Computed values

Zr3TiO8 (I-42m)
functional: r2SCAN+rVV10
density: 5.66 g cm⁻³
formation energy with respect to competing phases: 18 meV atom⁻¹
atomisation energy per atom: 7.48 eV atom⁻¹